Computed values

Compound & Symmetry & Method & Volume of the unit cell (12 atoms) [Å³] & Volume per atom [Å³] \\
\hline
monoclinic InGa5P2As4 & Pm, no. 6 & GFN1-xTB (tight binding) & 284.2 & 23.69 \\